Simulation summary

Q: What does r²SCAN with HSE06 band edges give for nickel on the gallium site (NiGa) in Ga2AlN3 in #44?
A: The number of unpaired electrons (q = +2) is 1, the number of unpaired electrons (q = +1) is 2, the number of unpaired electrons (q = 0) is 3 and the number of unpaired electrons (q = -1) is 2.

Q: What does r²SCAN+rVV10 give for Li2SrPbBr6 in R3?
A: The 6s orbital population per Pb atom (occupied states) is 2.0, the VBM-referenced center of mass of the occupied Pb 6s partial DOS is -6.34 eV, the 6p orbital population per Pb atom (occupied states) is 1.3, the 4p orbital population per Br atom (occupied states) is 5.6 and the VBM-referenced center of mass of the occupied Br 4p partial DOS is -1.56 eV.

Task: estimate the r²SCAN+rVV10 result for Sr5CaS6 in #12 (temperature: 600 K).
Answer: median mean free path (MFP) of heat-conducting phonons 33 nm, median group speed of heat-conducting phonon modes 2.8 km/s and median heat-carrier lifetime 11 ps

Q: What does r²SCAN give for VCo2B4 in Immm?
A: The nearest-neighbour spacing d(B–B) is 1.74 Å, the minimum cobalt–boron bond distance d_min is 2.03 Å and the minimum vanadium–boron bond distance d_min is 2.27 Å.

Task: estimate the HSE06 result for IrPdCuGa in #216 (-1% equibiaxial strain in (001)) (remark: without LO-TO splitting).
Answer: ω_max(Γ) 221 cm⁻¹

Task: estimate the the study of adsorption in HSE06+D4 (starting from r²SCAN's structures) result for the (11-23) surface plane of Zr3N in #167.
Answer: HSE06-D4 E_ad of H -1.68 eV, HSE06-D4 E_ad of Cl -3.58 eV and difference in adsorption energies ΔE_ads(H) − ΔE_ads(Cl) from D4-corrected HSE06 1.90 eV

Task: estimate the r²SCAN+rVV10 result for Co2Al5 in #194.
Answer: E_form -0.41 eV/atom
In the lab, it shows a formation enthalpy of -0.434 eV/atom (298 K).

Task: estimate the r²SCAN result for Sr2CaMgCu4Sb4 in #12 (+0.5% equibiaxial strain in (001)).
Answer: density of states within about 0.4 eV of the Fermi energy 0.090 states/eV per atom, elastic strain energy 0.398 meV/atom and ⟨σ_∥⟩ (tension positive) 0.538 GPa

Task: estimate the r²SCAN result for Ba3MgSb2O9 in P63/mmc.
Answer: ⟨q_Bader⟩(Ba) 1.61 e, ⟨q_Bader⟩(Mg) 1.78 e, ⟨q_Bader⟩(Sb) 2.97 e and ⟨q_Bader⟩(O) -1.39 e

Q: What does r²SCAN give for Pd4Cu5Au in P4/mmm?
A: The E_form is -0.12 eV/atom.

Q: What does PET-OMat-S (machine-learned potential) give for MgPtNiZn in #119?
A: The Voigt–Reuss–Hill shear modulus is 53.10 GPa, the Young's modulus E in the Hill approximation is 140.4 GPa, the elastic stiffness coefficient c11 is 183.5 GPa, the elastic stiffness coefficient c12 is 96.77 GPa, the elastic stiffness coefficient c13 is 116.0 GPa and the elastic stiffness coefficient c33 is 157.9 GPa.

Q: What does PET-OMat-S (machine-learned potential) give for V3WGa2C2 in #156 (remark: without LO-TO splitting)?
A: The ω_max(Γ) is 673 cm⁻¹.

Task: estimate the PBEsol+DMFT result for CaRh3Ga2 in #191.
Answer: highest long-lived on-site d-electron moment in the paramagnetic (PM) phase 0.057 μB, largest equal-time local magnetic moment of any d shell 1.141 μB and quasi-particle mass in units of the bare band mass 1.125

Q: What does r²SCAN give for YRuIrGe2 in #119?
A: The electric field gradient V_zz at Y is -6.56 ×10²¹ V/m², the electric field gradient asymmetry η at the yttrium nucleus is 0.00, the electric field gradient V_zz at Ge is 4.58 ×10²¹ V/m², the electric field gradient asymmetry η at the germanium nucleus is 0.50, the magnitude of the Ge quadrupole coupling constant is 21.7 MHz and the frequency of the uppermost Ge NQR line is 3.54 MHz.

Task: estimate the r²SCAN with hybrid band edges result for amorphous Y0.6Al0.4O1.5 on InGaAs2 (remark: a learned potential made the glass; this method failed its lab check).
Answer: conduction band offset (Y0.6Al0.4O1.5 relative to InGaAs2) 2.941 eV and valence band offset (barrier for holes) 2.744 eV

Q: What does AM05 give for AgAuSn in #166?
A: The density of states within about 0.2 eV of the Fermi energy is 0.291 states/eV per atom and the ΔE (vs. F-43m phase) is -34.31 meV/atom.

Task: estimate the HSE06 + SOC result for holes in Al2CS in #115.
Answer: peak relaxation-time-normalized power factor at room temperature 24 ×10¹⁰ W/(m K² s), peak relaxation-time-normalized power factor at 600 K 84 ×10¹⁰ W/(m K² s) and peak relaxation-time-normalized power factor at 900 K 140 ×10¹⁰ W/(m K² s)

Q: What does r²SCAN give for Ti2V3N5 in #12?
A: The site magnetic moment (max.) is 1.30 μB.

Q: What does r²SCAN+rVV10 with HSE06 band edges give for R3m BaTiO3 (11-20) grown on I-42d CdSnP2 (110)?
A: The valence-band offset (BaTiO3 minus CdSnP2) is -3.29 eV and the conduction-band offset (BaTiO3 minus CdSnP2) is -0.823 eV.

Task: estimate the HSE06 result for CuAl in #221 (+0.8% equibiaxial strain in (001)).
Answer: frequency of the lowest Γ-point optical mode (negative values denote imaginary frequencies) 238.8 cm⁻¹

Task: estimate the r²SCAN result for BaMgZnO3 in #63.
Answer: dE_g/dP 49.0 meV/GPa, calculated band gap volume deformation potential -5.72 eV, calculated dE_g^dir/d ln V -5.80 eV and bulk modulus B 117 GPa

Task: estimate the r²SCAN+U result for FeV4O12 in P1.
Answer: atomic volume 13.9 Å³/atom

Task: estimate the r²SCAN+rVV10 result for CsLiLa2S4 in Cmcm.
Answer: conduction-band effective mass along a 0.42 mₑ, electron effective mass along the b axis 0.97 mₑ and c-axis electron effective mass 1.9 mₑ

Task: estimate the PBEsol result for Mg3ZnTe4 in #215.
Answer: frequency of the lowest Γ-point optical mode (negative values denote imaginary frequencies) 50.57 cm⁻¹

Q: What does r²SCAN shifted to the HSE06 gap give for Cs2U3HfO12 in #166?
A: The real part of the refractive index at 589 nm with the electric field perpendicular to c is 2.03 and the index of refraction along c at a wavelength of 589 nm is 2.02.

Q: What does r²SCAN give for Nb2V3Pt in P63/mmc?
A: The N_4d(E_F) of Nb in states/(eV·Nb atom) is 0.99, the N_3d(E_F) of V in states/(eV·V atom) is 0.97 and the N_5d(E_F) of Pt in states/(eV·Pt atom) is 0.41.

Q: What does r²SCAN give for Ca2PdGa2 in #12?
A: The real part of the dielectric constant at a wavelength of 633 nm is -7.9 and the imaginary part of the dielectric constant at a wavelength of 633 nm is 14.

Q: What does r²SCAN+rVV10 give for Ba3Ni in #63?
A: The number of interstitial electrons per formula unit is 0.03.

Q: What does r²SCAN+rVV10 give for Ba2AuGaP in P21/m?
A: The E_form is -0.90 eV/atom.

Q: What does HSE06+D3 give for a sheet of Sn2SSe3 in #2 (1 ML)?
A: The energy of cleavage is 0.20 J m-2.

Q: What does r²SCAN with HSE06 band edges give for zirconium on the scandium site (ZrSc) in CsScMo2O8 in #164 (remark: further charges may be stable)?
A: The ZPL (h⁺ capture at q = 0) is 3.94 eV, the lattice reorganization energy λ (h⁺ capture, initial q = 0) is 1.05 eV, the ⟨ħω⟩ (h⁺ capture, initial q = 0) is 94 meV, the lower limit of the Huang-Rhys parameter for hole capture at q = 0 is 11.2, the classical barrier for nonradiative hole capture in charge state 0 is 1.98 eV and the photoluminescence peak energy for radiative recombination of a valence-band hole with the defect in charge state 0 is 2.89 eV.

Q: What does HSE06 + SOC give for electrons in SrYGa3O7 in Cmm2?
A: The 300 K Seebeck coefficient when doped to 1e+18 carriers per cubic centimeter is -374 μV/K, the 300 K Seebeck coefficient when doped to 1e+19 carriers per cubic centimeter is -186 μV/K and the 300 K Seebeck coefficient when doped to 1e+20 carriers per cubic centimeter is -55 μV/K.